DFT results

With r2SCAN meta-GGA, we obtain for ordered In0.25Al0.75Sb (P3m1, No. 156) (+1% biaxial strain parallel to (11-20)) a lowest zone-center optical phonon frequency (negative if imaginary) of 35.16 cm-1.